DFT results

r²SCAN run on orthorhombic Na2BaOsO5 (space group #71) finished: hole mass (along a) = 3.0 m_e, hole mass (along b) = 6.0 m_e, hole mass (along c) = 8.7 m_e
PBEsol run on tetragonal Mn2NiZnC (space group #123) finished: volume = 10.8 Å³ per atom
r²SCAN run on cubic Ca6SnO8 (space group #225), P = 1.5 GPa finished: volume = 14.3 Å³ per atom
r2SCAN+rVV10 run on Bi (0001) deposited on CaMoO4 (001) (scheelite structure) finished: spacing = 2.79 Å
r²SCAN run on CoIr4 (space group R-3m) finished: states at Fermi level with spin-orbit coupling = 0.89 per eV per atom, cohesive energy with spin-orbit coupling = 6.02 eV/atom
r2SCAN+rVV10 run on rhombohedral NaYS2 (0001) on a cubic CaS (100) substrate, fit 2 finished: work of separation = 0.401 J/m², shortest distance across = 2.60 Å, interface dipole = -0.950 eV
r²SCAN run on cubic CsK3AuCl3 (space group #221), (111)-plane biaxial strain: -3% finished: lowest optical phonon at the zone centre (negative if imaginary) = 19.12 cm⁻¹, mean electronic relative permittivity = 2.620, long-wavelength refractive index (mean over directions) = 1.619, birefringence (extraordinary less ordinary index) = 0.006
r²SCAN run on tetragonal Rb2SrPa2O7 (space group #139) finished: field gradient Vzz (Rb) = -0.71 ×10²¹ V/m², field gradient's asymmetry (Rb) = 0.00, quadrupole coupling size (Rb) = 2.28 MHz, highest NQR line (Rb) = 1.14 MHz, field gradient Vzz (Sr) = -0.186 ×10²¹ V/m², field gradient's asymmetry (Sr) = 0.00
r²SCAN run on tetragonal LaMgIrGe2 (space group #119) finished: colour CIELAB (L*) = 74, colour CIELAB (a*) = 0.00, colour CIELAB (b*) = 1, colour CIELAB (C*) = 1
r2SCAN+U run on V2O4F (space group Cc) finished: electron mass (along c) = 0.95 m_e, electron mass (along b) = 20 m_e, electron mass (normal to the bc plane) = 25 m_e
r²SCAN run on Ba4AlSbO8 (space group Cmmm) finished: energy above hull = 0.0 meV/atom, cohesive energy = 5.42 eV/atom, density = 6.38 g/cm³, formation energy with spin-orbit coupling = -2.778 eV/atom
r²SCAN run on tetragonal La2SnO2 (space group #139) finished: bulk modulus = 57 GPa
HSE06 run on cubic ordered AlSb0.125As0.875 (space group #216), Cr substitutional on Al, Wyckoff 16e, x = 0.13, y = 0.13, z = 0.13 finished: transition level above valence band (+1/0) = 0.20 eV, transition level below conduction band (+1/0) = 1.49 eV, transition level above valence band (0/-1) = 1.02 eV, transition level below conduction band (0/-1) = 0.67 eV
HSE06 run on C16H26Cl2N4O4Pt (space group P-1) finished: theoretical band gap = 2.82 eV
HSE06 run on monoclinic C12H16INO2S (space group #4) finished: theoretical band gap = 4.82 eV
r²SCAN run on orthorhombic Er2Ni3B6 (space group #65) finished: unscreened plasma energy of free electrons = 3.34 eV, least unscreened plasma energy over polarisations = 2.79 eV, lowest plasmon = 18.87 eV, plasmonic quality −ε1/ε2 at 633 nm = 0.27, sunlight absorbed by an opaque piece = 43 %, daylight through a 10 nm film = 29 %
r2SCAN+rVV10 run on rhombohedral Ge3Te4 (space group #166) finished: density = 6.34 g/cm³, energy above competing phases = 29 meV/atom, cohesive energy = 3.20 eV/atom, states at Fermi level = 0.61 per eV per atom
r2SCAN+rVV10 run on tetragonal ordered CsMg0.5Cd0.5P (space group #115) finished: formation energy = -0.66 eV per atom
r²SCAN run on rhombohedral Sc3Hf2N5 (space group #166) finished: density = 8.15 g/cm³, energy above competing phases = 10 meV/atom, cohesive energy = 7.01 eV/atom, states at Fermi level = 0.19 per eV per atom
r²SCAN run on Hf2ZrIr2In3 (space group Amm2) finished: quadrupole coupling size (Zr) = 44.9 MHz, highest NQR line (Zr) = 13.3 MHz
HISS run on Rb2HfBr4I2 (space group C2/m), +1.2% uniaxial strain along [010] finished: theoretical smallest direct gap = 4.304 eV
r2SCAN + SOC run on triclinic Cd(C2H6OS)2(SCN)2 (space group #2), electrons as charge carriers finished: Seebeck coefficient at 300 K (doping 1e+18 per cm³) = -691 μV/K, Seebeck coefficient at 300 K (doping 1e+19 per cm³) = -493 μV/K, Seebeck coefficient at 300 K (doping 1e+20 per cm³) = -296 μV/K, Seebeck coefficient at 300 K (doping 1e+21 per cm³) = -108 μV/K
r2SCAN+U run on tetragonal Ce2PuO4Te (space group #123) finished: nearest neighbours (Ce–O) = 2.31 Å, nearest neighbours (Pu–O) = 2.41 Å, nearest neighbours (Ce–Te) = 3.50 Å
r²SCAN run on orthorhombic Ca3Ir2In3 (space group #62) finished: states at the Fermi level per eV per atom of its element (Ca 3d) = 0.28, states at the Fermi level per eV per atom of its element (Ir 5d) = 0.49, states at the Fermi level per eV per atom of its element (In 5s) = 0.039, states at the Fermi level per eV per atom of its element (In 5p) = 0.55
r²SCAN run on (001)-oriented tetragonal strontium titanium trioxide surface (space group #140), outermost layer SrO, subsurface TiO2, from the bulk band edges finished: surface electron affinity = 1.46 eV [measured: SrTiO3 (perovskite, Pm-3m): surface electron affinity 4.1 eV]
r²SCAN run on monoclinic CsSiH2 (space group #5) finished: density = 2.447 g/cm³, mean distance to the nearest neighbour = 1.922 Å, lattice constant a = 12.28 Å, lattice constant b = 5.778 Å, lattice constant c = 8.312 Å, β of the conventional cell = 131.4 °
r2SCAN with HSE06 band edges run on HfO2 (space group Pca21), Er on Hf's site finished: emission width at 300 K (electron capture at charge 0) = 0.64 eV
r²SCAN run on LiSrLa3ZnSb2O12 (space group R3), (0001) surface finished: surface energy = 0.92 J/m²
r2SCAN+rVV10 run on rhombohedral CaCdSbI (space group #166) finished: distance to the next valence band = 0.00 eV
r2SCAN+rVV10 run on L12 NbRh3 (110) on an α-W (110) substrate finished: work of separation = 5.17 J/m², shortest distance across = 2.50 Å, contact potential = -0.654 eV
r2SCAN-L run on Ru2Ni (space group I4/mmm) finished: density of states within about 0.2 eV of the Fermi level = 1.235 states/eV per atom, mean Fermi velocity = 3.701 10⁵ m/s
r²SCAN run on hexagonal La3Ag3Au2 (space group #189) finished: states at the Fermi level per eV per atom of its element (La 5d) = 1.22, states at the Fermi level per eV per atom of its element (La 4f) = 0.14, states at the Fermi level per eV per atom of its element (Ag 4d) = 0.040, states at the Fermi level per eV per atom of its element (Au 5d) = 0.057